{"compound": "Cu3CoTi4", "space_group": "#25", "method": "PET-OMat-S (machine-learned potential)", "conventional cell volume (Z = 1) [Å³]": 112.7}
{"compound": "Mo2InLiO8", "space_group": "#14", "method": "r²SCAN", "unit cell volume (Z = 4) [Å³]": 713.8}
{"compound": "AlNaSi", "space_group": "#129", "method": "GGA-PBEsol", "volume of the conventional unit cell (6 atoms) [Å³]": 123.4, "volume per atom [Å³]": 20.56}
{"compound": "LiSr2Cu3Se4", "space_group": "Pmn21", "method": "r²SCAN+rVV10", "cell volume V (Z = 2) [Å³]": 407.2, "volume per atom [Å³]": 20.36}
{"compound": "InZr2", "space_group": "#63", "method": "HSE", "conventional cell volume (12 atoms) [Å³]": 270.1, "volume per atom [Å³]": 22.51}
{"compound": "Be2SeS", "space_group": "#74", "method": "r²SCAN+D3(BJ)", "volume of the unit cell (16 atoms) [Å³]": 275.5}
{"compound": "In3AlP3Sb", "space_group": "Pmm2", "method": "GFN1-xTB (tight binding)", "volume of the unit cell [Å³]": 211.3, "number of formula units Z": 1}
{"compound": "NiTi3Si4", "space_group": "#26", "method": "LDA", "unit cell volume [Å³]": 216.9, "number of atoms in the cell": 16, "volume per atom [Å³]": 13.56}
{"compound": "MoSi2-type PdTi2", "space_group": "#139", "method": "rev-vdW-DF2", "unit cell volume [Å³]": 95.59, "number of formula units Z": 2}
{"compound": "MgTa2O6", "space_group": "Fddd", "method": "HSE", "volume of the conventional unit cell (72 atoms) [Å³]": 898.6, "volume per atom [Å³]": 12.48}
{"compound": "BiNaTe2", "space_group": "#166", "method": "BEEF-vdW", "volume of the conventional unit cell (hexagonal axes) [Å³]": 408.5, "number of formula units Z": 3, "volume per atom [Å³]": 34.05}
{"compound": "TmAsS", "space_group": "#62", "method": "r²SCAN", "conventional cell volume [Å³]": 239.0, "number of formula units Z": 4}
{"compound": "Li2YBiTe4", "space_group": "P2/m", "method": "PET-OMat-S (machine-learned potential)", "volume of the conventional unit cell (8 atoms) [Å³]": 236.0}
{"compound": "Pt2SiGe", "space_group": "#26", "method": "GGA-PBEsol", "volume of the conventional unit cell [Å³]": 124.4, "number of formula units Z": 2}
{"compound": "NiB", "space_group": "#63", "method": "GGA-PBEsol", "unit cell volume [Å³]": 62.72, "number of atoms in the cell": 8}
{"compound": "BaCa2Mg2In2", "space_group": "R-3m", "method": "r²SCAN+D4", "unit cell volume (hexagonal axes) [Å³]": 689.7, "number of formula units Z": 3}
{"compound": "NbFe2N2", "space_group": "#147", "method": "r²SCAN+rVV10", "unit cell volume (Z = 3) [Å³]": 170.9}
{"compound": "Ti4Se5", "space_group": "I4/m", "method": "HISS", "unit cell volume (18 atoms) [Å³]": 339.4}
{"compound": "Nb", "method": "LAK", "conventional cell volume [Å³]": 38.65, "number of atoms in the cell": 2}
{"compound": "LuNaSe2", "space_group": "#166", "method": "PET-OMat-S (machine-learned potential)", "volume of the unit cell (hexagonal axes) [Å³]": 300.6, "number of formula units Z": 3}
{"compound": "InPdMg2", "space_group": "#216", "method": "WC", "volume of the conventional unit cell (Z = 4) [Å³]": 293.1}
{"compound": "Hg4Te3Se", "space_group": "#215", "method": "r²SCAN", "cell volume [Å³]": 272.6, "number of atoms in the cell": 8}
{"compound": "ScLuSe2", "space_group": "#160", "method": "GGA-PBEsol", "unit-cell volume (hexagonal axes) [Å³]": 247.8, "number of formula units Z": 3}
{"compound": "TiHfN2", "space_group": "#166", "method": "r²SCAN", "unit-cell volume (hexagonal axes, 12 atoms) [Å³]": 127.3}